formula  space group  method  remark  result
orthorhombic TiNb₂Si₆  C222, #21  DFT (r2SCAN)  -  unit-cell volume (Z = 2) 258.7 Å³
rhombohedral Au₂BiSe  R3̄m, #166  DFT (PBEsol)  -  unit-cell volume (hexagonal axes) 267.1 Å³; number of formula units Z 3
rhombohedral HgO  R3m, #160  CAM-B3LYP  -  unit-cell volume (hexagonal axes) 317.5 Å³; number of formula units Z 9
tetragonal Nb₈Ir  I4/mmm, #139  DFT (r2SCAN)  -  unit-cell volume (18 atoms) 314.6 Å³
orthorhombic Pb₂In₂S₅  Cmcm, #63  DFT (r2SCAN)  -  unit-cell volume (36 atoms) 865.1 Å³
monoclinic Sr₄LaO(BO₃)₃  Cm, #8  r2SCAN+rVV10  -  unit-cell volume 519.1 Å³; number of formula units Z 2
rhombohedral BaMgSe₂  R3m, #160  DFT (r2SCAN)  -  unit-cell volume (hexagonal axes) 330.1 Å³; number of formula units Z 3; volume per atom 27.50 Å³
tetragonal HfTiPd₆Zn₄  I4/mmm, #139  DFT (PBEsol)  -  unit-cell volume 348.2 Å³; number of formula units Z 2
CaSrZr2O6  Amm2  MACE-MPA-0 (machine-learned potential)  -  unit-cell volume 297.1 Å³; number of formula units Z 2
orthorhombic BeB₂C₂  Pmmn, #59  r2SCAN+rVV10  -  unit-cell volume 155.0 Å³; number of atoms in the cell 20
B1 AgCl  -  DFT (PBEsol)  -  unit-cell volume (8 atoms) 160.3 Å³
monoclinic Re₄S₅Se₃  Cm, #8  PBE+D3(BJ)  -  unit-cell volume 435.4 Å³; number of atoms in the cell 24; volume per atom 18.14 Å³
Sc4SnS3  Cmmm  DFT (PBEsol)  -  unit-cell volume (16 atoms) 301.2 Å³
triclinic Ag₃AuHg₂O₈  P1̄, #2  DFT (PBEsol)  -  unit-cell volume 179.9 Å³; number of formula units Z 1
monoclinic C₁₂H₁₂CaN₂O₈  P2₁/c, #14  r2SCAN+rVV10  -  unit-cell volume (Z = 2) 667.1 Å³; volume per atom 9.530 Å³
monoclinic In₅BAs₆  Pm, #6  DFT (r2SCAN)  -  unit-cell volume 309.1 Å³; number of atoms in the cell 12
tetragonal CaMgW₂O₈  I4̄, #82  MS2  -  unit-cell volume 285.9 Å³; number of atoms in the cell 24
tetragonal SrAg₂SiSe₄  I4̄2m, #121  r2SCAN+rVV10  -  unit-cell volume 393.4 Å³; number of atoms in the cell 16; volume per atom 24.59 Å³
δ′-NbN  P6₃/mmc, #194  DFT (PBEsol)  -  unit-cell volume 41.75 Å³; number of atoms in the cell 4
trigonal HfTeSe  P3m1, #156  optB86b-vdW  -  unit-cell volume (6 atoms) 167.0 Å³
orthorhombic CsAuHgTe₂  Cmme, #67  DFT (PBEsol)  -  unit-cell volume 719.2 Å³; number of atoms in the cell 20; volume per atom 35.96 Å³
NaCuNb2S4  P2/m  DFT (r2SCAN)  -  unit-cell volume 273.4 Å³; number of atoms in the cell 16
monoclinic GeSi₂  P2₁/m, #11  hybrid DFT (HSE06)  -  unit-cell volume 251.4 Å³; number of formula units Z 4
Zr5Pt3  P-4m2  EAM (force field)  -  unit-cell volume (Z = 1) 165.0 Å³
rhombohedral ZrPtNi₃Pd  R3m, #160  EAM (force field)  -  unit-cell volume (hexagonal axes, Z = 3) 249.0 Å³
orthorhombic Ba₃GeCl₂  Immm, #71  r2SCAN+rVV10  -  unit-cell volume 425.6 Å³; number of formula units Z 2; volume per atom 35.47 Å³
cubic MoCoGe  F4̄3m, #216  DFT (r2SCAN)  -  unit-cell volume 175.6 Å³; number of formula units Z 4
tetragonal Ga₂NAs  P4̄m2, #115  hybrid DFT (HSE06)  -  unit-cell volume (Z = 2) 130.4 Å³; volume per atom 16.30 Å³
Cr2(PO4)(P2O7)  C2/c  r2SCANh  -  unit-cell volume 757.1 Å³; number of formula units Z 4
monoclinic MoAs₂  C2/m, #12  DFT (r2SCAN)  -  unit-cell volume 203.5 Å³; number of atoms in the cell 12; volume per atom 16.96 Å³
hcp Tc  P63/mmc  DFT (PBEsol)  -  unit-cell volume (2 atoms) 28.01 Å³
tetragonal Co₃NiTe₄O₄  I4mm, #107  HSE12s  doubtful: the cell isn't fully relaxed  unit-cell volume 443.6 Å³; number of formula units Z 2